{"compound": "amorphous GeO2", "system": "Ru on Ge's site, mean over sites", "method": "HSE06", "remark": "this method missed its lab check; a learned potential made the glass; only 1 of 6 sites gave a value", "vertical charge transition level above the VBM, charge -1 to -2 [eV]": 6.44, "E_CBM − ε_vert(-1→-2) [eV]": -1.28}
{"compound": "amorphous Si2N2O", "system": "Mn on Si's site, mean over sites", "method": "HSE06", "remark": "this method missed its lab check in oxides; a learned potential made the glass", "vertical charge transition level above the VBM, charge -1 to -2 [eV]": 4.31, "E_CBM − ε_vert(-1→-2) [eV]": 0.37, "vertical charge transition level above the VBM, charge -2 to -1 [eV]": 2.29, "E_CBM − ε_vert(-2→-1) [eV]": 2.40}
{"compound": "Sc2O3 glass", "system": "Mg replacing Sc, averaged over sites", "method": "HSE06", "remark": "this method missed its lab check; a learned potential made the glass; only 3 of 6 sites gave a value", "vertical charge transition level above the VBM, charge 0 to -1 [eV]": 2.76, "E_CBM − ε_vert(0→-1) [eV]": 2.81}
{"compound": "HfSiO4 glass", "system": "Fe replacing Hf, averaged over sites", "method": "HSE06", "remark": "this method missed its lab check; a learned potential made the glass; only 2 of 6 sites gave a value", "vertical charge transition level above the VBM, charge -2 to -3 [eV]": 6.89, "E_CBM − ε_vert(-2→-3) [eV]": -0.94}